LiLaTiO4 (P4/nmm)
functional: HSE06
volume of the conventional unit cell: 170.5 Å³
number of formula units Z: 2

YP2 (#14)
functional: r²SCAN
cell volume: 238.0 Å³
number of atoms in the cell: 12
volume per atom: 19.83 Å³

In4Ga2As3P3 (#1)
functional: PBEsol
remark: doubtful: it relaxed to a cell whose proportions differ from the given one's by over 8%
unit-cell volume (12 atoms): 297.9 Å³

PbSiAs2 (#122)
functional: LDA
conventional cell volume (16 atoms): 385.4 Å³

CrV2ScN (#123)
functional: PET-OMat-S (machine-learned potential)
volume of the conventional unit cell: 64.17 Å³
number of formula units Z: 1

caesium (#225)
functional: BLYP
cell volume (4 atoms): 500.2 Å³
volume per atom: 125.1 Å³

ZnGaS2Cl (P2/m)
functional: MACE-MPA-0 (machine-learned potential)
unit cell volume (Z = 1): 108.0 Å³

hexagonal FeGe (P6/mmm)
functional: HISS
conventional cell volume (6 atoms): 94.89 Å³
volume per atom: 15.81 Å³

B7P3As2Sb2 (#160)
functional: PET-MAD-S 1.6 (machine-learned potential)
volume of the conventional unit cell (hexagonal axes): 589.8 Å³
number of formula units Z: 3

Hf3Bi (I-4)
functional: r²SCAN
unit cell volume: 739.2 Å³
number of atoms in the cell: 32

In3P2As (#119)
functional: PBEsol
cell volume V: 315.6 Å³
number of formula units Z: 2

Hf3As4 (#220)
functional: r²SCAN
unit-cell volume (Z = 4): 533.2 Å³
volume per atom: 19.04 Å³

Pt4GeSi3 (Pm)
functional: PBE
cell volume V (8 atoms): 126.4 Å³

Sr2TiGeO6 (#225)
functional: r²SCAN
cell volume (40 atoms): 459.7 Å³
volume per atom: 11.49 Å³

Hf2GeO6 (#150)
functional: r2SCAN+U
unit cell volume (27 atoms): 304.8 Å³

Na3SmBr6 (#148)
functional: PBEsol
volume of the unit cell (hexagonal axes): 952.8 Å³
number of atoms in the cell: 30